Computed values

Nb2WCN2 (space group Pm)
functional: PET-MAD-S 1.6 (machine-learned potential)
unit cell volume (6 atoms): 65.01 Å³

SrMnSn (space group P4/nmm)
functional: PBEsol
remark: not the ground state
volume of the unit cell (Z = 2): 159.1 Å³
volume per atom: 26.51 Å³

Ba2BiTaO6 (space group Pmm2)
functional: vdW-DF2
volume of the conventional unit cell (10 atoms): 190.4 Å³

zinc-blende InN
functional: r²SCAN
volume of the conventional unit cell: 124.9 Å³
number of atoms in the cell: 8

Cu2GeSSe2 (space group Cmc21)
functional: PET-OMat-S (machine-learned potential)
cell volume: 504.9 Å³
number of atoms in the cell: 24

AgYSe2 (space group P-3m1)
functional: r2SCAN+rVV10
cell volume V: 94.76 Å³
number of atoms in the cell: 4

ZrAgZn6 (space group P4/mmm)
functional: PBEsol
volume of the conventional unit cell (8 atoms): 122.2 Å³

Na2SiSe3 (space group Ama2)
functional: r²SCAN
unit cell volume (Z = 4): 623.8 Å³
volume per atom: 25.99 Å³

Rh2Ga2Sn (space group P-3m1)
functional: PBEsol
unit cell volume: 84.07 Å³
number of atoms in the cell: 5
volume per atom: 16.81 Å³

CsAlF4 (space group I-4m2)
functional: PBEsol
unit cell volume (12 atoms): 231.1 Å³
volume per atom: 19.26 Å³

Mg2IrCu3 (space group R-3m)
functional: r2SCAN+rVV10
volume of the conventional unit cell (hexagonal axes): 257.7 Å³
number of atoms in the cell: 18
volume per atom: 14.32 Å³

Li4UTi3S8 (space group R-3m)
functional: r²SCAN
unit cell volume (hexagonal axes, 48 atoms): 840.0 Å³

BiSbSe2Te (space group R3m)
functional: r2SCAN+D3(BJ)
unit cell volume (hexagonal axes): 446.7 Å³
number of atoms in the cell: 15

MgCuP (space group P4/nmm)
functional: PET-MAD-S 1.6 (machine-learned potential)
unit-cell volume (Z = 2): 89.28 Å³

V4Cr3Ru (space group Pmmm)
functional: SevenNet-l3i5 (machine-learned potential)
conventional cell volume (Z = 1): 102.1 Å³

Fe2Sb (space group P4/nmm)
functional: PET-OMat-S (machine-learned potential)
remark: not the ground state
unit cell volume: 94.49 Å³
number of atoms in the cell: 6

HfZr2Ni2Pd2Sb4 (space group Pm)
functional: r²SCAN
unit cell volume: 219.2 Å³
number of formula units Z: 1

PdZnIn (space group Cmcm)
functional: r2SCAN+rVV10
cell volume (Z = 4): 203.9 Å³
volume per atom: 16.99 Å³

Ta4AlC3 (space group P6_3/mmc)
functional: optB86b-vdW
unit-cell volume: 203.5 Å³
number of formula units Z: 2
volume per atom: 12.72 Å³

As2CrO6 (space group P-31m)
functional: MACE-MPA-0 (machine-learned potential)
cell volume V: 99.04 Å³
number of formula units Z: 1

YbPtGa2 (space group Cmcm)
functional: PBE
volume of the unit cell: 303.4 Å³
number of formula units Z: 4

Mg2Pd3Sn (space group C2/m)
functional: SG4
cell volume (12 atoms): 193.9 Å³

TaNbCo5Ni (space group P4/mmm)
functional: HSE06
unit cell volume: 92.49 Å³
number of formula units Z: 1

MgInGaO4 (space group R3m)
functional: SevenNet-l3i5 (machine-learned potential)
cell volume V (hexagonal axes): 253.5 Å³
number of formula units Z: 3